NaAgO2 (space group C2/c) was studied in r2SCAN, where its volume of the unit cell equals 237.1 Å³ and its number of formula units Z equals 4. intermetallic Nb2Pt3 (space group #71) was studied in PBEsol, where its volume of the unit cell (10 atoms) equals 157.2 Å³. SrMg5Sn3 (space group Amm2) was studied in r2SCAN, where its cell volume V equals 459.0 Å³, its number of formula units Z equals 2 and its volume per atom equals 25.50 Å³. Within SevenNet-0 (machine-learned potential), Nb3MoCu2Al6 (space group P3m1) is found to have a cell volume V (Z = 1) of 181.2 Å³ and a volume per atom of 15.10 Å³.